Q: What does the RPA on the volume (on r2SCAN's orbitals) give for cubic Cs2AgI in #225?
A: The volume by the RPA is 45.08 Å³ per atom.